First-principles data

crystal  symmetry  system  functional  remark  result
Pb0.733In0.267Te  Fm-3m  random alloy  r²SCAN+rVV10  -  alloy mixing energy E_mix 25.7 meV per atom; symmetric Margules parameter W 0.263 eV per shared site; ρ 7.81 g/cm³; (V − V_Vegard)/V_Vegard 0.1 %
hexagonal Mg(0001)/cubic Li2Se(111) interface  -  -  r²SCAN+rVV10  this method failed a lab check: work of separation  W_sep 0.309 J m⁻²
GaAs/Al0.375Ga0.625P0.8125Sb0.1875 on GaAs(110)  -  -  HSE06 + spin-orbit coupling  -  E_v(first layer) - E_v(second layer) 0.228 eV; calculated bandgap of the first layer 1.304 eV; calculated bandgap of the second layer 1.659 eV
monoclinic AsOF  P2_1  -  LDA  -  hole effective mass m_h* harmonically averaged over directions 1.673 m_e
rhombohedral Mo3KCs2F12  R-3m  -  r²SCAN+U  -  electron effective mass 1.40 m_e
SiTe  Cmc21  -  HSE06 + spin-orbit coupling  -  undoped Seebeck coefficient at 600 K in the density-of-states scattering model -728 uV/K; undoped Seebeck coefficient at 900 K in the density-of-states scattering model -508 uV/K
amorphous AlYO3 on GaN  -  -  r2SCAN  a learned potential made the glass  gate dielectric density 4.06 g/cm³; electronic dielectric constant of the gate insulator 3.22
cubic NiPS  P2_13  -  r2SCAN  metallic, and in good metals electrons carry most of the heat  B/G ratio 1.72; longitudinal speed of sound 6.69 km s⁻¹; v_t 3.83 km s⁻¹; v_m 4.25 km s⁻¹; Θ_D 523 K; lower limit of lattice thermal conductivity 1.4 W/mK
orthorhombic Nb2Ba3O7  Cmmm  -  r²SCAN+rVV10  -  plasma frequency ω_p 3.29 eV; RMS Fermi velocity 5.17 ×10⁵ m/s; ρ·λ 24.4 ×10⁻¹⁶ Ω m²; minimum unscreened plasma frequency 0.39 eV; ω_p,max 4.07 eV; resistivity–mean free path product along the best axis 16.2 ×10⁻¹⁶ Ω m²
trigonal SnMg2F6  P-31m  -  r2SCAN  -  average QTAIM atomic volume of Mg 4.5 Å^3; average QTAIM atomic volume of Sn 20.0 Å^3; average QTAIM atomic volume of F 15.5 Å^3
trigonal ordered Hf0.5Ti0.5S2  P-3m1  under biaxial strain of +2.4% in the (0001) plane  LDA+SOC  -  calculated min. direct gap 0.231 eV
tetragonal strontium hexafluorophosphate  P-4m2  -  r²SCAN+rVV10  -  E above hull 3 meV per atom; cohesive energy E_c 4.46 eV atom⁻¹; ρ 3.07 g/cm³
Li2Ti2(PO4)3  Pbcn  -  r²SCAN+U  -  Curie-Weiss temperature θ_CW 183 K
amorphous Si71Y20La9 oxynitride with 32% N  -  -  r²SCAN+rVV10  a learned potential made the glass  glass-limit thermal conductivity at room temperature from Cahill's formula 1.1 W/mK; Cahill–Pohl κ_min in the high-temperature limit 1.3 W/mK; longitudinal sound velocity 6.23 km s⁻¹; transverse sound velocity v_t 3.44 km s⁻¹
tetragonal In2MgCa3  P4/mmm  -  r2SCAN  -  magnitude of C_Q(In) 35.6 MHz; highest In NQR frequency 5.94 MHz
hexagonal Mo3Hf2N6  P6_3/mcm  -  r2SCAN  -  volume per atom 11.1 Å³ per atom
LaPO4  I41/a  -  r2SCAN  -  magnetic moment per atom 0.00 μ_B/atom
monoclinic OsRu2Ti3P3  Cm  -  r²SCAN+rVV10  -  ρ 8.56 g/cm³; energy above the lowest-energy combination of other phases 10 meV per atom; cohesive energy E_c 6.32 eV atom⁻¹; Fermi-level density of states 0.47 per eV per atom
monoclinic LuTlGeTe3  P2_1/m  -  r²SCAN+rVV10  -  average QTAIM atomic volume of Tl 31.1 Å^3; average QTAIM atomic volume of Lu 15.7 Å^3; average QTAIM atomic volume of Ge 21.1 Å^3; average QTAIM atomic volume of Te 42.0 Å^3
hexagonal Pt3Ni2Ca  P6/mmm  -  r2SCAN  -  C11 266 GPa; C12 108 GPa; C13 105 GPa; C33 308 GPa; C44 72.4 GPa
orthorhombic SnGa3Ni2La2  Cmmm  -  r2SCAN  -  magnitude of C_Q(Ni) 9.74 MHz; highest Ni NQR frequency 4.92 MHz; tin electric field gradient (V_zz) 17.1 ×10²¹ V/m²; η_Q(Sn) 0.47
orthorhombic Cu3Ba2P4  Ibam  free carriers (electrons)  r²SCAN + spin-orbit coupling  The undoped crystal's own electrons and holes change the coefficient by 10 μV/K or more up to 10²¹ per cm³ at 300 K, up to 10²¹ at 600 K and up to 10²¹ at 900 K, and the second set's often at heavier doping and lower temperature too. Those values, of which some even have their sign reversed, hang on the overlap, and on giving electrons and holes the same relaxation time. r2SCAN can close a real gap. HSE06 gives these bands no gap  Seebeck coefficient S at T = 600 K and doping concentration 1e+18 cm⁻³ 0 uV/K; Seebeck coefficient S at T = 600 K and doping concentration 1e+19 cm⁻³ 1 uV/K; Seebeck coefficient S at T = 600 K and doping concentration 1e+20 cm⁻³ 2 uV/K; Seebeck coefficient S at T = 600 K and doping concentration 1e+21 cm⁻³ 12 uV/K
Te2As2Se  C2/m  -  LDA  -  volume per atom 25.5 Å³ per atom
Cr6AlP  Pm-3  Fe substituting for Cr, 1 in 24  GAM  -  substitutional energy 0.88 eV